* In<sub>2</sub>IrCo<sub>2</sub>Sc<sub>5</sub> (P4/mbm): DFT-r2SCAN energy above hull 136 meV/atom, cohesive energy 4.62 eV/atom, states at Fermi level 0.53 per eV per atom, unenhanced Sommerfeld coefficient 12.6 mJ/(mol K²), density 6.74 g/cm³, formation energy with spin-orbit coupling -0.465 eV/atom
* BaAg3S3 (P63/m): r2SCAN+rVV10 energy above hull 123 meV/atom, cohesive energy 3.68 eV/atom, states at Fermi level 0.41 per eV per atom, unenhanced Sommerfeld coefficient 6.72 mJ/(mol K²), density 5.20 g/cm³
* Zn<sub>3</sub>Cr (Cmcm): DFT-r2SCAN energy above hull 64 meV/atom, cohesive energy 2.00 eV/atom, states at Fermi level 0.36 per eV per atom, unenhanced Sommerfeld coefficient 3.40 mJ/(mol K²), density 7.26 g/cm³
* AlMgBa<sub>2</sub> (Imm2): DFT-r2SCAN energy above hull 77 meV/atom, cohesive energy 2.43 eV/atom, states at Fermi level 0.52 per eV per atom, unenhanced Sommerfeld coefficient 4.96 mJ/(mol K²), density 3.63 g/cm³
* PtRhLaP (P4/nmm): DFT-r2SCAN energy above hull 107 meV/atom, cohesive energy 5.77 eV/atom, states at Fermi level 0.55 per eV per atom, unenhanced Sommerfeld coefficient 5.20 mJ/(mol K²), density 10.11 g/cm³, formation energy with spin-orbit coupling -1.134 eV/atom
* Ru<sub>5</sub>W<sub>2</sub>TiB<sub>2</sub> (P4/mbm): DFT-r2SCAN energy above hull 8 meV/atom, cohesive energy 6.81 eV/atom, states at Fermi level 0.34 per eV per atom, unenhanced Sommerfeld coefficient 8.0 mJ/(mol K²), density 12.45 g/cm³, formation energy with spin-orbit coupling -0.355 eV/atom
* PdGa5 (I4/mcm): DFT-r2SCAN isochoric heat capacity (50 K) 64.8 J/(mol K), isochoric heat capacity (100 K) 114.0 J/(mol K), isochoric heat capacity (200 K) 138.6 J/(mol K), isochoric heat capacity (298 K) 144.6 J/(mol K), isochoric heat capacity (600 K) 148.2 J/(mol K), isochoric heat capacity (1000 K) 149.4 J/(mol K)
* MoLa<sub>2</sub>SiO<sub>8</sub> (P2<sub>1</sub>/c): DFT-r2SCAN isochoric heat capacity (50 K) 44 J/(mol K), isochoric heat capacity (100 K) 104 J/(mol K), isochoric heat capacity (200 K) 179 J/(mol K), isochoric heat capacity (298 K) 220 J/(mol K), isochoric heat capacity (600 K) 271 J/(mol K), isochoric heat capacity (1000 K) 288 J/(mol K)